DFT results

## monoclinic GeTcO₄ (P2₁/c)
r2SCAN meta-GGA results
energy by which the lowest altermagnetic ordering is favored over its best non-AM competitor: -3.8 meV per magnetic atom